{"compound": "BaZnIn3", "space_group": "I-4m2", "method": "r2SCAN meta-GGA", "maximum ρλ over the transport axes [×10⁻¹⁶ Ω m²]": 25.4}
{"compound": "AgCu₄Al₂", "space_group": "I4/mmm", "method": "r2SCAN meta-GGA", "mean density of states in a window of roughly ±0.2 eV centred on E_F [states/eV per atom]": 0.241}
{"compound": "MnSeF", "space_group": "P3m1", "method": "r2SCAN+rVV10", "remark": "metallic, and in good metals electrons carry most of the heat", "Pugh's ductility index (B/G)": 2.75, "longitudinal wave velocity [km s⁻¹]": 3.40, "transverse acoustic velocity [km s⁻¹]": 1.68, "Debye velocity [km s⁻¹]": 1.89, "Debye temp. [K]": 217, "κ_min [W/mK]": 0.56}
{"compound": "Ti₃Te₂Se", "space_group": "R32", "system": "in the Zr₃Te₂Se lattice", "method": "HSE06 hybrid DFT", "lowest ω_opt(Γ) (< 0 if imaginary) [cm⁻¹]": 15.92}